| formula | symmetry | theory | result |
|---|---|---|---|
| Ba4SrRu3O12 | P6_3mc | r2SCAN | average QTAIM charge of Ba 1.61 e; average QTAIM charge of Sr 1.58 e; average QTAIM charge of Ru 1.97 e; average QTAIM charge of O -1.16 e |
| Sr2N2F | C2/c | r2SCAN | magnetization M 0.00 μB per atom |